First-principles data

r2SCAN meta-GGA gives β-CoSn₃ a states at the Fermi level of 0.31 per eV per atom.
r2SCAN meta-GGA predicts that a (221) slab of L12 VIr₃ has a surface energy of 3.07 J/m2.
r2SCAN meta-GGA gives rhombohedral CaHfAsP (space group No. 160) a formation energy of -1.40 eV/atom.
r2SCAN with HSE06 band edges gives a missing Al atom (V_Al) in orthorhombic Ca₂Al₂O₅ (space group No. 69) (8g site at (0.32, 0, 0)) an emission width at 300 K (electron capture at charge -2) of 0.75 eV.
HSE06 with r2SCAN's spin-orbit shift predicts that the 2D heterostructure GeH/antimonene has a calculated lower sheet's gap of 1.466 eV and a calculated upper sheet's gap of 1.952 eV.
r2SCAN meta-GGA gives Ba4NiGa3 (space group Pmm2) a formation energy of -0.33 eV/atom.
DD-RSH-CAM gives Se vacancy in AgIn3P2Se2 (space group P-4m2) a transition level above valence band (+2/0) of 0.46 eV, a transition level below conduction band (+2/0) of 0.69 eV, a transition level above valence band (0/-1) of 1.06 eV and a transition level below conduction band (0/-1) of 0.09 eV.
rigid-ion Morse (force field) gives trigonal Ca₂MgO₃ (space group No. 164) a lowest optical phonon at the zone centre (negative if imaginary) of 158.7 cm⁻¹.
r2SCAN meta-GGA predicts that the S-Si pair (S_Si–Siᵢ) in Si (remark: S_Si–Si_i(0) has rearranged away from the named sites) has a binding energy (positive if they attract) (S_Si(0) + Si_i(0) → S_Si–Si_i(0)) of 3.89 eV.
r2SCAN+U predicts that triclinic Ho₂CuGe₄O₁₂ (space group No. 2) has a nearest neighbours (Ge–O) of 1.73 Å, a nearest neighbours (Cu–O) of 1.96 Å and a nearest neighbours (Ho–O) of 2.23 Å.
r2SCAN meta-GGA predicts that Sc2Au4Zn5 (space group Fmmm) has a states at the Fermi level per eV per atom of its element (Sc 3d) of 0.75, a states at the Fermi level per eV per atom of its element (Au 5d) of 0.038 and a states at the Fermi level per eV per atom of its element (Zn 3d) of 0.004.
r2SCAN+rVV10 gives triclinic C₁₆H₂₂Fe₃N₂O₂₀P₄ (space group No. 2) a layer net moment of 3.8 μB per formula unit, a layer thickness between outermost nuclei of 8.62 Å, a layer spacing in the crystal of 7.15 Å and a shortest contact between layers of 1.58 Å.
DFT (PBEsol) gives SrGeNb2O8 (space group C2/m) (-3% biaxial strain in the (001) plane, other dimensions held) an energy relative to the unstrained cell of 12.64 meV/atom and a mean in-plane stress, positive in tension of -4.597 GPa.
HSE06 with spin–orbit coupling predicts that valence-band holes in rhombohedral CdInSbSe (space group No. 160) has a Seebeck coefficient at 900 K (doping 1e+18 per cm³) of -21 μV/K, a Seebeck coefficient at 900 K (doping 1e+19 per cm³) of 208 μV/K and a Seebeck coefficient at 900 K (doping 1e+20 per cm³) of 146 μV/K.
HISS+SOC gives a (100) slab of tetragonal AgCuAl₂Se₄ (space group No. 121) (5.6 Å thick film) a surface electron affinity of 4.66 eV.
r2SCAN+rVV10 predicts that rhombohedral BaHfSb₂ (space group No. 166) has a band centre from the Fermi level (filled shells, Sb 5p) of -2.27 eV.
r2SCAN+rVV10 predicts that C16H20N8O8Zn (space group P-1) has a field gradient Vzz (Zn) of 3.48 ×10²¹ V/m², a field gradient's asymmetry (Zn) of 0.71, a quadrupole coupling size (Zn) of 10.3 MHz and a highest NQR line (Zn) of 2.85 MHz.
DFT (PBEsol) gives monoclinic Pd₃PtTe₄ (space group No. 12) a formation energy of -0.34 eV/atom.
rMS-RPBEl predicts that rhombohedral BaSrPtZn (space group No. 160) (remark: doubtful: it includes the strain energy of another functional's geometry) has a formation energy of -0.54 eV/atom.
HSE06+D3 predicts that monoclinic B₇N₄P₃ (space group No. 8) (remark: doubtful: the k-points may have missed a band edge, or a crossing of bands) has a calculated band gap of 1.40 eV.
MACE-MPA-0 (machine-learned potential) gives tetragonal Ti₂Ir₄Ni₂B (space group No. 139) (remark: without LO-TO splitting) a highest zone-center phonon of 711 cm-1.
DFT (PBEsol) predicts that monoclinic Sr₃Nb₄O₈Te (space group No. 12) has a calculated least direct gap of 1.06 eV.
r2SCAN with HSE06 band edges predicts that a missing Cu atom (V_Cu) in orthorhombic CuScHfSe₄ (space group No. 74) (growth conditions giving the lowest defect formation energy) has a formation energy with Fermi level at valence band top (charge 0) of 0.44 eV and a formation energy with Fermi level at valence band top (charge -1) of 0.44 eV.
r2SCAN meta-GGA predicts that LiPtIO6 (space group P-31c) has a distance to the next valence band of 0.00 eV.
r2SCAN+D3(BJ) gives trigonal TiZrPtS₆ (space group No. 156) a lattice constant a of 3.543 Å, a lattice constant c of 16.70 Å, a density of 4.816 g/cm³, a mean distance to the nearest neighbour of 2.457 Å, a shortest distance from Ti to its first shell of neighbours of 2.450 Å and a longest distance from Ti to its first shell of neighbours of 2.451 Å.
r2SCAN meta-GGA predicts that monoclinic Sr₂Cu(BO₃)₂ (space group No. 12) (600 K) has a lattice thermal conductivity within one 100 nm grain (a) of 0.92 W/(m K), a lattice thermal conductivity within one 100 nm grain (b) of 2.3 W/(m K) and a lattice thermal conductivity within one 100 nm grain (c) of 1.6 W/(m K).
r2SCAN with HSE06 band edges gives YSc3Se6 (space group P21/m) a n type limit below conduction band of -0.61 eV.
HSE06 with spin–orbit coupling gives the AlN/In₀.₀₆₂₅Al₀.₈₁₂₅Ga₀.₁₂₅N heterojunction on AlN(101̄0) an electron barrier from the first layer into the second of -0.584 eV, a calculated first layer's gap of 5.635 eV and a calculated second layer's gap of 4.777 eV.
r2SCAN+rVV10 with HSE06 band edges gives a Se-on-Ge antisite defect (Se_Ge) in trigonal Ge₃TeSe₂ (space group No. 156) (1b site at fractional coordinates 1/3, 2/3, 0.32, optimal growth conditions for forming this defect) (remark: further charges may be stable) a formation energy with Fermi level in mid gap of 0.87 eV.
r2SCAN meta-GGA predicts that tetragonal Tl₂CdGeS₄ (space group No. 121) has a lattice constant a of 7.835 Å, a lattice constant c of 6.573 Å, a density of 5.943 g/cm³ and a mean distance to the nearest neighbour of 2.537 Å.
r2SCAN+U predicts that cubic Pu₂O₃ has an other spins edge below the valence band top of 3.11 eV and an other spins edge above the conduction band bottom of 0.24 eV.
SCAN gives monoclinic Ag₂In₂GeSe₆ (space group No. 9) a formation energy of -0.41 eV/atom.